First-principles data

DFT-r2SCAN gives orthorhombic TbNiSi2 (Cmcm) a formation energy relative to the convex hull of 0.0 meV/atom, a total DOS at the Fermi energy of 0.35 per eV per atom, a γ_bare of 3.28 mJ/(mol K²) and a crystal density of 7.03 g/cm³.
DFT-r2SCAN predicts that trigonal AgAl5 (P-3m1) has a formation energy relative to the convex hull of 15 meV/atom, a cohesive energy E_c of 3.47 eV/atom, a total DOS at the Fermi energy of 0.36 per eV per atom, a γ_bare of 5.16 mJ/(mol K²) and a crystal density of 4.16 g/cm³.
DFT-r2SCAN gives monoclinic YMg11Zn (C2/m) a formation energy relative to the convex hull of 23 meV/atom, a cohesive energy E_c of 1.93 eV/atom, a total DOS at the Fermi energy of 0.36 per eV per atom, a γ_bare of 10.9 mJ/(mol K²) and a crystal density of 2.39 g/cm³.
DFT-r2SCAN gives Ni2N (P4/mmm) a formation energy relative to the convex hull of 95 meV/atom, a cohesive energy E_c of 4.61 eV/atom, a total DOS at the Fermi energy of 0.66 per eV per atom, a γ_bare of 4.71 mJ/(mol K²) and a crystal density of 7.79 g/cm³.
DFT-r2SCAN predicts that cubic BiCu6O8Br (Fm-3m) has a formation energy relative to the convex hull of 0.0 meV/atom, a cohesive energy E_c of 3.96 eV/atom, a total DOS at the Fermi energy of 0.05 per eV per atom, a γ_bare of 1.8 mJ/(mol K²), a crystal density of 6.72 g/cm³ and a formation energy E_f calculated with spin–orbit coupling (SOC) of -0.821 eV/atom.
Experiment gives GdCo3 (R-3m) a density of 9.26 g/cm³. DFT-r2SCAN gives rhombohedral GdCo3 (R-3m) a formation energy relative to the convex hull of 0.0 meV/atom, a cohesive energy E_c of 4.63 eV/atom, a total DOS at the Fermi energy of 0.78 per eV per atom, a γ_bare of 7.36 mJ/(mol K²) and a crystal density of 9.33 g/cm³.
r²SCAN+U gives orthorhombic CdCo(AsO4)(OH) (Pnma) a vib. entropy (50 K) of 19.8 J/(mol K), a vib. entropy (100 K) of 56.7 J/(mol K), a vib. entropy (200 K) of 125.1 J/(mol K), a vib. entropy (298 K) of 181.8 J/(mol K), a vib. entropy (600 K) of 306.9 J/(mol K) and a vib. entropy (1000 K) of 410.4 J/(mol K).
DFT-r2SCAN predicts that KPt4Ge4 (I422) has a formation energy relative to the convex hull of 0.0 meV/atom, a cohesive energy E_c of 4.86 eV/atom, a total DOS at the Fermi energy of 0.14 per eV per atom, a γ_bare of 2.97 mJ/(mol K²), a crystal density of 10.33 g/cm³ and a formation energy E_f calculated with spin–orbit coupling (SOC) of -0.478 eV/atom.